First-principles data

According to DFT (r2SCAN), tetragonal Mg<sub>2</sub>HfCo<sub>4</sub>B<sub>4</sub> in I4/mmm, #139 has a magnetic moment of 0.00 μB per atom.

According to r2SCAN+rVV10, cubic Ca<sub>3</sub>SnS<sub>4</sub> in Pm-3m, #221 has a volume of 23.2 Å³ per atom.

At the PET-MAD level, monoclinic BaCdSb in C2/m, #12 (temperature: 1200) shows a mean linear thermal expansion from 300 K to 1200 K in dynamics under a universal potential of 24.6 10⁻⁶/K and a largest less least expansion among the cell's axes, from 300 K to 1200 K, in dynamics under a universal potential of 18.6 10⁻⁶/K.

According to DFT (r2SCAN), orthorhombic SnF<sub>2</sub> (tin(II) fluoride) in Ama2, #40 has an electronic permittivity by r2SCAN of 3.15.